{"compound": "β-magnesium molybdate", "space_group": "No. 12", "system": "n-type conduction", "method": "HSE06 + SOC", "Seebeck coefficient at 300 K (doping 1e+18 per cm³) [μV/K]": -659, "Seebeck coefficient at 300 K (doping 1e+19 per cm³) [μV/K]": -461, "Seebeck coefficient at 300 K (doping 1e+20 per cm³) [μV/K]": -267, "Seebeck coefficient at 300 K (doping 1e+21 per cm³) [μV/K]": -100}
{"compound": "Ti3S3SeTe2", "space_group": "No. 157", "method": "rVV10", "remark": "without LO-TO splitting", "highest zone-center phonon [cm⁻¹]": 336}
{"compound": "Sc4Te2SeS", "space_group": "No. 160", "system": "1/1 superlattice", "method": "DFT (r2SCAN)", "density [g/cm³]": 5.158, "mean distance to the nearest neighbour [Å]": 2.723, "lattice constant a [Å]": 3.857, "lattice constant c [Å]": 40.95, "mean distance from S to its 6 nearest neighbours [Å]": 2.613, "mean distance from Se to its 6 nearest neighbours [Å]": 2.699}
{"compound": "Ag2CdThTe4", "space_group": "No. 10", "method": "DFT (r2SCAN)", "remark": "doubtful", "mean electronic relative permittivity": 12.55, "long-wavelength refractive index (mean over directions)": 3.542}